monoclinic Rb$_2$U$_3$OsO$_{12}$ (No. 12) by r2SCAN meta-GGA → distance to the convex hull 38 meV atom⁻¹, crystal binding energy relative to isolated atoms 6.07 eV/atom, density 6.46 g/cm3, SOC-corrected formation energy -2.774 eV/atom